GGA-PBEsol run on trigonal W₃CrSi₂C₆ [P3m1] finished: speed of sound (shear waves, polycrystal) = 2.664 km s⁻¹, Debye temperature (elastic) = 395.8 K
r2SCAN+U run on KTl2Co2F7 [C2] finished: average electron effective mass = 1.10 mₑ
r²SCAN run on orthorhombic LaHfRh₂ [Cmcm] finished: optical reflectivity R at 450 nm = 43 %, optical reflectivity R at 550 nm = 48 %, optical reflectivity R at 633 nm = 53 %, optical reflectivity R at 650 nm = 53 %
r2SCAN + SOC run on monoclinic Cu₂SiS₃ (remark: The undoped crystal's own electrons and holes change the coefficient by 10 μV/K or more up to 10¹⁹ per cm³ at 900 K, and the second set's often at heavier doping and lower temperature too. Those values hang on the gap, and on giving electrons and holes the same relaxation time. r2SCAN usually makes a gap too narrow. HSE06 gives these bands a gap of 1.75 eV) finished: intrinsic S(600 K) along the σ_max axis = -431 uV/K, intrinsic S(900 K) along the σ_max axis = -412 uV/K, thermopower S at 600 K (undoped, direction of second-highest electrical conductivity) = -257 uV/K, thermopower S at 900 K (undoped, direction of second-highest electrical conductivity) = -64 uV/K, undoped Seebeck coefficient along the third-best conducting direction at 600 K = 487 uV/K, undoped Seebeck coefficient along the third-best conducting direction at 900 K = 427 uV/K
r2SCAN+rVV10 shifted to the HSE06 gap run on monoclinic Al₃AsTe₃ [Cm] finished: calculated absorption onset relative to the band gap = 1.12 eV, absorption threshold for vertical transitions at α = 10 μm⁻¹ = 3.20 eV, α_direct at λ = 589 nm = 0.44 per μm, ideal solar cell efficiency η (thickness L = 0.5 μm, direct absorption) = 11.4 %
r2SCAN + SOC run on rhombohedral indium(II) telluride [R3m] (remark: The undoped crystal's own electrons and holes change the coefficient by 10 μV/K or more up to 10¹⁸ per cm³ at 900 K, and the second set's often at heavier doping and lower temperature too. Those values hang on the gap, and on giving electrons and holes the same relaxation time. r2SCAN usually makes a gap too narrow. HSE06 gives these bands a gap of 0.90 eV) finished: intrinsic carrier conc. (T = 600 K) = 5e+16 cm⁻³, intrinsic carrier conc. (T = 900 K) = 8.2e+17 cm⁻³
r2SCAN+U run on monoclinic Li₂AlCrO₄ [P2/m] finished: bulk/shear modulus ratio = 1.45, compressional wave velocity = 8.54 km s⁻¹, vt = 5.12 km s⁻¹, average speed of sound = 5.66 km s⁻¹, characteristic Debye temperature Θ = 830 K, κph,min = 2.5 W m-1 K-1
WC run on monoclinic hafnium(IV) oxide, at p = 6 GPa finished: calculated band gap = 4.2 eV; vs observed: HfO2 (monoclinic, P21/c) at ambient pressure: band gap = 5.8 eV